Task: estimate the DFT-r2SCAN result for Ir1 Nb1 Ta2 in P4₂/mmc.
Answer: average Bader volume of Ta 15.1 Å^3, average Bader volume of Nb 14.4 Å^3 and average Bader volume of Ir 23.4 Å^3

Task: estimate the DFT-r2SCAN result for Ni2 Rh3 W1 in Cmmm.
Answer: average Bader volume of W 12.8 Å^3, average Bader volume of Ni 10.8 Å^3 and average Bader volume of Rh 14.6 Å^3

Q: What does r²SCAN+rVV10 give for C₆H₁₆Br₆N₄O₄Re in P1̄?
A: The average Bader volume of N is 13.7 Å^3, the average Bader volume of H is 3.0 Å^3, the average Bader volume of Re is 14.9 Å^3, the average Bader volume of C is 9.7 Å^3, the average Bader volume of O is 18.5 Å^3 and the average Bader volume of Br is 35.3 Å^3.

Q: What does r²SCAN+rVV10 give for HfTe2 in P63mc?
A: The average Bader volume of Hf is 14.8 Å^3 and the average Bader volume of Te is 39.6 Å^3.

Q: What does DFT-r2SCAN give for Ga3 V8 in C2/m?
A: The average Bader volume of V is 12.5 Å^3 and the average Bader volume of Ga is 16.9 Å^3.

Q: What does DFT-r2SCAN give for Sc3ZrRh4 in R-3m?
A: The average Bader volume of Sc is 10.2 Å^3, the average Bader volume of Zr is 13.1 Å^3 and the average Bader volume of Rh is 22.9 Å^3.

Task: estimate the DFT-r2SCAN result for Ni2 Pt9 Ti1 in P4/mmm.
Answer: average Bader volume of Ti 8.6 Å^3, average Bader volume of Ni 10.1 Å^3 and average Bader volume of Pt 16.2 Å^3

Q: What does DFT-r2SCAN give for Pb3 Sb1 Zr5 in P6₃/mcm?
A: The average Bader volume of Zr is 17.8 Å^3, the average Bader volume of Pb is 30.9 Å^3 and the average Bader volume of Sb is 26.6 Å^3.

Q: What does DFT-r2SCAN give for Ag1 Hf2 Mo1 in P4/mmm?
A: The average Bader volume of Hf is 15.6 Å^3, the average Bader volume of Mo is 21.8 Å^3 and the average Bader volume of Ag is 22.9 Å^3.

Task: estimate the DFT-r2SCAN result for In1 Mg6 Pt2 in Immm.
Answer: average Bader volume of Mg 8.2 Å^3, average Bader volume of Pt 43.4 Å^3 and average Bader volume of In 47.3 Å^3

Task: estimate the r²SCAN+rVV10 result for La1 Sn2 Te4 in Cmcm.
Answer: average Bader volume of La 24.4 Å^3, average Bader volume of Sn 23.7 Å^3 and average Bader volume of Te 40.1 Å^3

Task: estimate the r²SCAN+rVV10 result for As1 K2 P2 in Fmmm.
Answer: average Bader volume of K 22.3 Å^3, average Bader volume of As 35.7 Å^3 and average Bader volume of P 32.3 Å^3

Q: What does r²SCAN+rVV10 give for CsRbPb2Bi2 in Imm2?
A: The average Bader volume of Cs is 40.0 Å^3, the average Bader volume of Rb is 30.9 Å^3, the average Bader volume of Pb is 40.9 Å^3 and the average Bader volume of Bi is 44.8 Å^3.

Q: What does DFT-r2SCAN give for La3Ni2Rh6Pt in R-3m?
A: The average Bader volume of La is 19.6 Å^3, the average Bader volume of Ni is 12.4 Å^3, the average Bader volume of Rh is 17.7 Å^3 and the average Bader volume of Pt is 20.7 Å^3.

Task: estimate the DFT-r2SCAN result for Cu5ZnAl2 in I4/mmm.
Answer: average Bader volume of Cu 14.4 Å^3, average Bader volume of Zn 12.2 Å^3 and average Bader volume of Al 7.5 Å^3

Q: What does DFT-r2SCAN give for Ti20Si12C in P2/m?
A: The average Bader volume of Ti is 11.0 Å^3, the average Bader volume of Si is 21.5 Å^3 and the average Bader volume of C is 13.4 Å^3.

Q: What does DFT-r2SCAN give for Sr4N2BrCl in R-3m?
A: The average Bader volume of Sr is 19.1 Å^3, the average Bader volume of N is 22.9 Å^3, the average Bader volume of Br is 36.2 Å^3 and the average Bader volume of Cl is 31.9 Å^3.

Q: What does r²SCAN+rVV10 give for Cd1 F2 O6 S2 in P3̄?
A: The average Bader volume of Cd is 14.0 Å^3, the average Bader volume of S is 3.7 Å^3, the average Bader volume of O is 16.3 Å^3 and the average Bader volume of F is 15.1 Å^3.

Q: What does DFT-r2SCAN give for Co3 Sc2 Zn1 in P6₃/mmc?
A: The average Bader volume of Sc is 11.1 Å^3, the average Bader volume of Co is 16.1 Å^3 and the average Bader volume of Zn is 15.9 Å^3.

Task: estimate the DFT-r2SCAN result for BaSn2F6 in C2/c.
Answer: average Bader volume of Ba 24.4 Å^3, average Bader volume of Sn 25.6 Å^3 and average Bader volume of F 14.9 Å^3

Task: estimate the DFT-r2SCAN result for BaGaN in C2/m.
Answer: average Bader volume of Ba 27.7 Å^3, average Bader volume of Ga 27.5 Å^3 and average Bader volume of N 15.5 Å^3

Task: estimate the DFT-r2SCAN result for As8 O18 Zr1 in C2/c.
Answer: average Bader volume of Zr 9.8 Å^3, average Bader volume of As 12.0 Å^3 and average Bader volume of O 14.7 Å^3

Task: estimate the r²SCAN+U result for Ag2 Mn1 O4 Zn1 in P2/m.
Answer: average Bader volume of Ag 18.0 Å^3, average Bader volume of Zn 8.6 Å^3, average Bader volume of Mn 6.9 Å^3 and average Bader volume of O 11.2 Å^3

Task: estimate the DFT-r2SCAN result for As3 Ba1 Fe3 in P2₁/m.
Answer: average Bader volume of Ba 27.2 Å^3, average Bader volume of Fe 11.7 Å^3 and average Bader volume of As 27.8 Å^3